Q: What does DFT-r2SCAN give for Zr2NiC2 [I4/mmm]?
A: The cell volume is 130.5 Å³ and the number of formula units Z is 2.

Task: estimate the TM result for PbHgSSe [No. 156].
Answer: volume of the conventional unit cell 112.2 Å³, number of atoms in the cell 4 and volume per atom 28.06 Å³

Task: estimate the DFT-r2SCAN result for V₄WC₄N [No. 166].
Answer: cell volume (hexagonal axes) 275.4 Å³ and number of formula units Z 3

Task: estimate the PET-OMAD-S (machine-learned potential) result for Ti₂PtPdSi₂ (titanium platinum palladium silicide) [No. 31].
Answer: volume of the conventional unit cell 173.9 Å³ and number of atoms in the cell 12

Task: estimate the DFT-PBEsol result for cadmium oxide (CdO) [No. 136].
Answer: volume of the conventional unit cell 136.3 Å³ and number of formula units Z 4

Q: What does MACE-MPA-0 (machine-learned potential) give for Ag₂CuAl₄ intermetallic [No. 166]?
A: The cell volume (hexagonal axes, 21 atoms) is 355.7 Å³.

Q: What does r2SCAN+D3(BJ) give for V₃Se₂ (vanadium selenide) [No. 139]?
A: The cell volume V (Z = 2) is 161.2 Å³.

Q: What does WC give for SrSbO3 [C2/m]?
A: The unit cell volume (Z = 4) is 284.4 Å³.

Task: estimate the r2SCAN+rVV10 result for copper oxyselenite (Cu₂O(SeO₃)) [No. 2].
Answer: unit cell volume (14 atoms) 179.9 Å³

Task: estimate the PET-OMat-S (machine-learned potential) result for monoclinic β-molybdenum(VI) oxide.
Answer: unit cell volume 225.0 Å³, number of formula units Z 4 and volume per atom 14.06 Å³

Q: What does DFT-r2SCAN give for TmAg4Al [Cmc21]?
A: The cell volume V is 442.6 Å³, the number of atoms in the cell is 24 and the volume per atom is 18.44 Å³.

Task: estimate the DFT-r2SCAN result for Lu₂Co₃Ga₉ intermetallic [No. 63].
Answer: cell volume V (56 atoms) 839.4 Å³ and volume per atom 14.99 Å³

Q: What does Stillinger-Weber (force field) give for Cd₄HgZnS₆ (cadmium mercury zinc sulfide) [No. 156]?
A: The unit cell volume is 287.3 Å³ and the number of atoms in the cell is 12.

Q: What does DFT-r2SCAN give for Nb₃VO₁₀ (niobium vanadium oxide) [No. 6]?
A: The volume of the unit cell (14 atoms) is 189.9 Å³ and the volume per atom is 13.56 Å³.

Task: estimate the SevenNet-l3i5 (machine-learned potential) result for germania (GeO₂) [No. 181].
Answer: unit cell volume (9 atoms) 151.0 Å³

Q: What does r2SCAN+D3(BJ) give for fluorine (F) [No. 217]?
A: The volume of the unit cell (16 atoms) is 318.5 Å³ and the volume per atom is 19.90 Å³.

Task: estimate the PET-MAD-S 1.6 (machine-learned potential) result for Ti5Re3 [P4/mmm].
Answer: volume of the unit cell 125.4 Å³ and number of atoms in the cell 8

Q: What does DFT-PBEsol give for Cd2HgS2Te [Imm2]?
A: The unit cell volume (Z = 2) is 333.3 Å³.

Q: What does DFT-r2SCAN give for Ta₃Hf₂C₅ (tantalum hafnium carbide) [No. 139]?
A: The volume of the unit cell is 232.3 Å³ and the number of formula units Z is 2.

Q: What does DFT-r2SCAN give for LaMgBeH₇ (lanthanum magnesium beryllium hydride) [No. 1]?
A: The unit cell volume (10 atoms) is 97.30 Å³ and the volume per atom is 9.730 Å³.

Q: What does DFT-r2SCAN give for LiBa₃Ni₂N₃ (lithium barium nickel nitride) [No. 66]?
A: The cell volume is 700.6 Å³, the number of atoms in the cell is 36 and the volume per atom is 19.46 Å³.

Q: What does DFT-r2SCAN give for LiV₃O₆ (lithium vanadium oxide) [No. 148]?
A: The cell volume (hexagonal axes, Z = 6) is 569.4 Å³ and the volume per atom is 9.490 Å³.

Task: estimate the DFT-HSE06 result for ordered Zr₀.₅Ti₀.₅Si [No. 11].
Answer: unit cell volume 128.8 Å³ and number of atoms in the cell 8

Q: What does B3PW91 give for LiSr₂AgO₄ (lithium strontium silver oxide) [No. 123]?
A: The unit cell volume (Z = 1) is 111.9 Å³ and the volume per atom is 13.99 Å³.